Calculated properties

crystal  symmetry  case  method  remark  result
NbNi5  F-43m  at 2 GPa  DFT (PBEsol)  -  frequency of the lowest Γ-point optical mode (negative values denote imaginary frequencies) 98.27 1/cm
triclinic AgZn2WO6  P1  absolute temperature 300 K  DFT (r2SCAN)  -  frequency ω at which the normalized cumulative κL reaches 50% 48 1/cm; frequency ω at which the normalized cumulative κL reaches 90% 175 1/cm
tetragonal SrAl4Sb2O12  I4/m  hole transport  HSE06 + spin-orbit coupling  -  300 K Seebeck coefficient when doped to 1e+18 carriers per cubic centimeter 563 μV/K; 300 K Seebeck coefficient when doped to 1e+19 carriers per cubic centimeter 366 μV/K; 300 K Seebeck coefficient when doped to 1e+20 carriers per cubic centimeter 180 μV/K; 300 K Seebeck coefficient when doped to 1e+21 carriers per cubic centimeter 49 μV/K
monoclinic BaAg2SnF8  P2/m  -  DFT (r2SCAN)  without LO-TO splitting  highest Γ-point phonon frequency 553 1/cm
triclinic MgGa2TeSe3  P1  -  hybrid DFT (HSE06)  -  ion-clamped dielectric constant 6.19; refr. index 2.49; double refraction 0.071; reflectance in the transparent region below the gap 0.182; αe 28.4 Å³ per formula unit
monoclinic MoVPt2S8  P2  -  rev-vdW-DF2  -  E_form -0.6 eV atom⁻¹
Hf2TaS5Te  P3m1  +1.6% biaxial strain in the (0001) plane  r2SCAN+D3(BJ)  doubtful  strain energy per atom 5.411 meV per atom
monoclinic AgRhTe4  P2_1/c  -  r2SCAN+rVV10  -  V/N 25 Å³ per atom
tetragonal InMoOF2  P4/mmm  -  r2SCAN+U  -  ratio of bulk to shear moduli (K/G) 2.67; longitudinal elastic wave velocity (vl) 5.30 km/s; sound velocity vT (shear mode) 2.65 km/s; mean sound speed 2.97 km/s; characteristic Debye temperature Θ 359 K; glass limit of κ_lat 0.97 W/m·K
C2/m CuAl(10-1) on P63/mmc Co(10-10)  -  -  r2SCAN+rVV10  -  work of separation W_sep 3.94 J/m²; shortest nearest-neighbour distance across the interface 2.33 Å; interfacial contact potential -0.342 eV
orthorhombic Y5In2Si  Pbam  -  DFT (r2SCAN)  -  elastic constant C11 45.4 GPa; elastic constant C12 36.9 GPa; elastic constant C13 60.0 GPa; elastic constant C22 107 GPa; elastic constant C23 38.0 GPa; elastic constant C33 118 GPa
monoclinic LaSbS2Br2  P2_1/c  Br vacancy, 4e (0.42, 0.12, 0.37), under optimal growth conditions for forming this defect  r2SCAN+rVV10 with HSE06 band edges  further charges may be stable  ΔHf (EF = E_VBM + Eg/2) 1.02 eV
tetragonal AmScSb  P4/nmm  -  r2SCAN+rVV10  -  real permittivity ε′ at 633 nm 6.2; dielectric loss factor ε″ at 633 nm wavelength 8.7
cubic CmO2  Fm-3m  -  PBEsol+U+SOC  -  maximum spin magnetic moment on a single atom 6.164 μB; max. abs. orbital moment on a single atom 0.329 μB
hexagonal ScMgCu  P-62m  -  DFT (r2SCAN)  -  light transmittance τv of a 10 nm layer 34 %; width of the hyperbolic frequency range 0.00 eV; average interband ε₂ between 800 and 2500 nm 35
a-TaSiPbOx (Ta:Si:Pb = 69:21:10)  -  -  r2SCAN+rVV10  a learned potential made the glass  dens. 6.55 g/cc
monoclinic BeP2  C2/c  P vacancy, 4e (0, 0.07, 0.25), under optimal growth conditions for forming this defect  r2SCAN with HSE06 band edges  further charges may be stable  ΔHf (EF = E_VBM + Eg/2) 2.64 eV
monoclinic Y4SiSbTe2  P2/m  neutral Te vacancy (site 1 of 2), calculated in a cell of 32 atoms  DFT (r2SCAN)  -  average nearest-neighbor outward relaxation at the defect site -0.048 Å; maximum atomic displacement in the host lattice 0.056 Å
rhombohedral SrNi  R-3m  -  r2SCAN+rVV10  -  E_form 0.0 eV atom⁻¹
triclinic As2Te3O11  P-1  -  r2SCAN+rVV10  -  elastic constant C24 22.7 GPa; elastic constant C25 -7.6 GPa; elastic constant C26 -6.5 GPa; elastic constant C34 8.9 GPa; elastic constant C35 -12.0 GPa; elastic constant C36 -7.6 GPa
Mg2Al2S5  P-3m1  S on Al's site  r2SCAN+rVV10 with HSE06 band edges  -  (-1/0) defect level above the top of the valence band 1.06 eV; (-1/0) defect level below the bottom of the conduction band 1.87 eV; (-2/-1) defect level above the top of the valence band 1.97 eV; (-2/-1) defect level below the bottom of the conduction band 0.96 eV; (-3/-2) defect level above the top of the valence band 2.03 eV; (-3/-2) defect level below the bottom of the conduction band 0.91 eV
monoclinic YSc5P6  C2/m  -  DFT (r2SCAN)  -  Drude plasma frequency 2.53 eV; √⟨v_F²⟩ 6.98 ×10⁵ m/s; ρλ 54.6 ×10⁻¹⁶ Ω m²; smallest principal plasma frequency 2.50 eV; plasma frequency along the direction where it is highest 2.55 eV; best-axis ρλ 53.3 ×10⁻¹⁶ Ω m²
triclinic (C6H18N2)Cl2  P-1  -  r2SCAN+rVV10  -  minimum H–N interatomic distance 1.06 Å; minimum C–H interatomic distance 1.09 Å; minimum H–Cl interatomic distance 1.98 Å
AuAsSe  P21/c  -  r2SCAN+rVV10 shifted to the HSE06 gap  -  calculated onset energy in excess of the band gap Eg 0.32 eV; photon energy hν at the 10 per micron onset of direct absorption 1.54 eV; α_direct at λ = 589 nm 42 per μm; maximum theoretical PV efficiency for a 0.5-micrometer-thick absorber (direct absorption only) 22.1 %